DFT results

## At1 Cu1 (F$\bar{4}$3m), (110) facet
r2SCAN+rVV10 results
surface energy: 0.17 J/m2

## Al1 Ca2 Pt2 (C2/c), (100) facet, terminated by Ca over Pt
DFT-r2SCAN results
surface energy: 1.13 J/m2

## Ca2 Mg1 Pd2 (Immm), (013) facet
DFT-r2SCAN results
surface energy: 0.85 J/m2

## Cu1 Mg2 O8 V2 (P2$_{1}$/c), (011) facet
r2SCAN+U+rVV10 results
surface energy: 1.16 J/m2

## B2 Hf1 Mg1 O6 (R$\bar{3}$), (01$\bar{1}$2) facet
r2SCAN+rVV10 results
surface energy: 1.15 J/m2

## Cu2 Mn1 S4 Si1 (Pmn2$_{1}$), (010) facet
DFT-r2SCAN results
surface energy: 0.26 J/m2

## As2 Cd1 Si1 (P$\bar{4}$m2), (001) facet, terminated by a half layer of Cd over As
DFT-r2SCAN results
surface energy: 0.59 J/m2

## As1 Se1 (P$\bar{3}$m1), (0001) facet, terminated by Se over As, Se, As, Se and As
r2SCAN+rVV10 results
surface energy: 0.17 J/m2

## Pd2CuIn (P3m1), (11-20) surface, 5.8 Å film
PET-MAD-S 1.6 (machine-learned potential) results
surface energy: 1.02 J/m2

## Ga1 Ge2 Mg1 Sr1 (I$\bar{4}$m2), (100) facet, 6.5 Å thin film
rev-vdW-DF2 results
remark: doubtful: it includes the strain energy of another functional's geometry
surface energy: 0.82 J/m2

## Hf1 N6 Zr5 (C2/m), (010) facet, terminated by Zr$_{2}$N$_{2}$ over HfZrN$_{2}$
DFT-r2SCAN results
surface energy: 2.75 J/m2

## Cd1 Se1 Te2 Zn2 (I$\bar{4}$m2), (100) facet, 10.7 Å thin film
DFT-r2SCAN results
surface energy: 0.29 J/m2

## La1 Rh1 Sn2 (Cmcm), (131) facet, terminated by Rh over Sn
DFT-r2SCAN results
surface energy: 0.92 J/m2

## Cl2 Li5 P1 Se4 (Cm), (111) facet
r2SCAN+rVV10 results
surface energy: 0.41 J/m2

## P1 Pd5 Tl1 (P4/mmm), (100) facet
DFT-r2SCAN results
surface energy: 1.34 J/m2

## Cl1 F1 O6 Y2 Zr2 (R3m), (11$\bar{2}$0) facet
r2SCAN+rVV10 results
surface energy: 1.33 J/m2

## Ag2 O7 P2 (C2/m), (11$\bar{1}$) facet, terminated by O over O
DFT-r2SCAN results
surface energy: 0.48 J/m2

## Au1 Gd1 Mg2 (Cmcm), (041) facet
DFT-r2SCAN results
surface energy: 1.03 J/m2

## Si1 Ta1 Ti1 (Fddd), (101) facet
DFT-r2SCAN results
surface energy: 2.53 J/m2

## ordered OsSiTe$_{0.5}$Se$_{0.5}$ (P2$_{1}$), (110) facet
DFT-PBEsol results
remark: may be polar
surface energy: 1.40 J/m2

## K2NaInSb2 (Cmce), (110) surface, ending in K over Sb and Na
r2SCAN+rVV10 results
surface energy: 0.49 J/m2

## Co3 Mn3 Si2 (R3m), (11$\bar{2}$0) facet, 9.8 Å thin film
DFT-PBEsol results
remark: doubtful: the cells may be in different spin or electronic states, so their differences needn't come from the stated change
surface energy: 2.46 J/m2

## Gd1 Te2 Tl1 (R$\bar{3}$m), (0001) facet, terminated by a half layer of Tl over Te
r2SCAN+rVV10 results
surface energy: 0.32 J/m2

## Cd2 Na1 (P6/mmm), (10$\bar{1}$1) facet
DFT-PBEsol results
surface energy: 0.44 J/m2